Li2CdW2O8 (space group P-1) by r²SCAN -> mean electron mass 2.40 m_e
tetragonal YPd₅Ga₂ (space group No. 139), (1 0 1) surface, outermost layer a half layer of Pd, subsurface Pd and Ga by r²SCAN -> surface energy 1.45 J/m2
rhombohedral zirconium disulphide (space group No. 166), +0.5% biaxial strain in the (0001) plane by r2SCAN+D3(BJ) -> lattice constant a 3.692 Å, lattice constant c 52.82 Å, density 3.723 g/cm³, mean distance to the nearest neighbour 2.567 Å, shortest distance from S to its first shell of neighbours 2.567 Å, longest distance from S to its first shell of neighbours 2.567 Å; vs experiment: unstrained ZrS2 (P-3m1): density 3.78 g/cm³
Co2Rh3 (space group C2/m) by r²SCAN -> width of hyperbolic range 0.00 eV, mean interband ε2 from 800 to 2500 nm 80
tetragonal Sr₂MgIn₄Al₃ (space group No. 115) by r²SCAN -> volume 25.7 Å³/atom
Ta4ZnGaC2 (space group P-6m2) by r²SCAN -> density of states within about 0.2 eV of the Fermi level 0.339 states/eV per atom
tetragonal CaLaAg₄Si₄ (space group No. 123), Ge incorporated on the Si sublattice (Ge_Si) (site 1 of 2), 1 in 16 by r²SCAN -> lattice constant a 4.281 Å, lattice constant c 10.63 Å, mean distance from the doped site to its 5 nearest neighbours 2.636 Å, change in volume per atom 0.376 %
orthorhombic LaSi₃N₅ (space group No. 19) by an estimate of Ce³⁺'s light (r2SCAN+U ΔSCF and a learned potential's force constants, scaled to measurement) -> estimated energy of Ce³⁺'s 5d-4f emission 3.07 eV
tantalum disilicide/silicon(111) interface, with C segregated at the interface by r2SCAN with HSE06 band edges (remark: this method failed its lab check) -> electron barrier 0.54 eV, hole barrier 0.57 eV
β-Al₀.₇₅Ga₁.₂₅O₃/β-Al₁.₂₅Ga₀.₇₅O₃ heterojunction on β-Al₀.₇₅Ga₁.₂₅O₃(001) by a dielectric-dependent hybrid+SOC (remark: this method failed a lab check: barrier for holes) -> hole barrier from the first layer into the second 0.152 eV
tetragonal Mg₂NbPd₉ (space group No. 123) by r²SCAN -> width of hyperbolic range 0.00 eV, mean interband ε2 from 800 to 2500 nm 34
Cs2TlCuVTe4 (space group P212121) by r²SCAN (remark: the magnetic order is undecided) -> largest atomic moment 1.27 μB, magnetisation 0.00 T, lead of parallel spins over the best other order 0.0 meV per magnetic atom
Nb₁.₅Mo₀.₅O₅ (space group No. 15), statistically disordered mixed crystal by r²SCAN -> volume 12.0 Å³/atom
BiCuPdSe3 (space group P212121), Pb on Bi's site by r2SCAN with HSE06 band edges -> transition level above valence band (0/-1) 0.06 eV, transition level below conduction band (0/-1) 0.95 eV
spurrite (Ca₅Si₂O₈(CO₃)), Al incorporated on the Si sublattice (Al_Si), site 4e at 0.44 0.22 0.37 by r2SCAN with HSE06 band edges (remark: further charges may be stable) -> zero phonon line (electron capture at charge 0) 4.73 eV, relaxation energy (electron capture at charge 0) 1.30 eV, mean phonon energy (electron capture at charge 0) 64 meV, lower bound on the Huang Rhys factor (electron capture at charge 0) 20.4, classical barrier to nonradiative capture (electron capture at charge 0) 2.25 eV, emission peak if radiative (electron capture at charge 0) 3.43 eV
tetragonal CsKU₂O₇ (space group No. 123) by r²SCAN -> mean Bader charge (Cs) 0.91 e, mean Bader charge (K) 0.85 e, mean Bader charge (U) 3.00 e, mean Bader charge (O) -1.11 e